1. BaPd2Ge (R-3m): PBEsol unit cell volume (hexagonal axes, Z = 3) 272.8 Å³
2. Sr2OTe (P4/nmm): LDA volume of the unit cell (8 atoms) 204.0 Å³
3. CrMoP8 (C2): r2SCAN volume of the unit cell 312.7 Å³, number of formula units Z 2
4. lithium hexafluorosilicate (P321): r2SCAN unit-cell volume (27 atoms) 260.0 Å³
5. MnCo4Ga3 (R-3m): SevenNet-0 (machine-learned potential) cell volume V (hexagonal axes, Z = 3) 284.0 Å³, volume per atom 11.83 Å³
6. BaCuMg2Se4 (Cmcm): r2SCAN unit cell volume (32 atoms) 756.8 Å³, volume per atom 23.65 Å³
7. Sc15Os5C19 (P-1): r2SCAN+rVV10 cell volume V (Z = 2) 916.5 Å³
8. Zr3As4 (I-43d): r2SCAN unit cell volume 544.5 Å³, number of atoms in the cell 28, volume per atom 19.45 Å³
9. Cu2InAlS4 (I-4): SevenNet-l3i5 (machine-learned potential) cell volume V (16 atoms) 322.3 Å³
10. BiSc3O6 (R3): PBE unit cell volume (hexagonal axes) 386.8 Å³, number of formula units Z 3
11. Ba3MgTaNbO9 (P3m1): r2SCAN unit-cell volume 205.7 Å³, number of formula units Z 1
12. cubic magnesium stannide: PBE unit cell volume (12 atoms) 319.4 Å³, volume per atom 26.62 Å³
13. Li2PdC2 (P-3m1): r2SCAN conventional cell volume 65.80 Å³, number of formula units Z 1, volume per atom 13.16 Å³
14. MgCdZnSe3 (Imm2): PET-OMat-S (machine-learned potential) unit cell volume 320.8 Å³, number of formula units Z 2
15. KCo3Al6Si2 (P4mm): r2SCAN unit-cell volume 184.9 Å³, number of atoms in the cell 12, volume per atom 15.41 Å³
16. BaAl2Ge2 (Fmmm): optB88-vdW volume of the unit cell (Z = 4) 478.4 Å³
17. HgCd2S2Se (Imm2): PET-OMAD-S (machine-learned potential) cell volume V 312.2 Å³, number of atoms in the cell 12
18. Sr2BiCoO6 (P-1): r2SCAN+U cell volume V (Z = 1) 131.9 Å³
19. Fe6CoGe (R-3m): r2SCAN conventional cell volume (hexagonal axes, Z = 3) 283.7 Å³
20. K3Ce2VSe6 (C2/m): r2SCAN+rVV10 cell volume V 678.2 Å³, number of formula units Z 2, volume per atom 28.26 Å³
21. Nb4O9I2 (Imm2): r2SCAN unit cell volume 518.4 Å³, number of atoms in the cell 30
22. Ta2Nb4Mo3W3 (Cm): HSE06 unit cell volume (Z = 2) 397.6 Å³, volume per atom 16.56 Å³
23. sodium (Im-3m): PET-OMat-S (machine-learned potential) cell volume (2 atoms) 73.87 Å³
24. RbKCl2 (Fm-3m): PBEsol unit cell volume 442.2 Å³, number of formula units Z 4, volume per atom 27.64 Å³